{"formula": "Al9Co2Eu", "sg": "P6/mmm", "xc": "MACE-MPA-0 (machine-learned potential)", "unit cell volume (12 atoms) [Å³]": 209.3}
{"formula": "NaPbP", "sg": "P63/mmc", "xc": "r2SCAN", "unit cell volume [Å³]": 140.0, "number of atoms in the cell": 6}
{"formula": "InScRbSe3", "sg": "C2/m", "xc": "r²SCAN+rVV10", "volume of the unit cell [Å³]": 809.8, "number of atoms in the cell": 24, "volume per atom [Å³]": 33.74}
{"formula": "Ir3PdYb2", "sg": "R-3m", "xc": "r2SCAN", "remark": "doubtful: two programs disagree under PBEsol", "unit cell volume (hexagonal axes) [Å³]": 314.6, "number of atoms in the cell": 18}
{"formula": "AlTh", "sg": "Cmcm", "xc": "r²SCAN+rVV10", "volume of the conventional unit cell (8 atoms) [Å³]": 213.8}
{"formula": "Mg2Sb2O7", "sg": "P-1", "xc": "SevenNet-0+D3(BJ) (machine-learned potential)", "remark": "doubtful", "unit cell volume (22 atoms) [Å³]": 273.5}
{"formula": "Hg3Zn2Se2Te3", "sg": "Imm2", "xc": "HSE06", "unit cell volume [Å³]": 602.3, "number of atoms in the cell": 20, "volume per atom [Å³]": 30.12}
{"formula": "CaSnSeS", "sg": "I-4m2", "xc": "B3PW91", "unit cell volume (Z = 4) [Å³]": 409.2}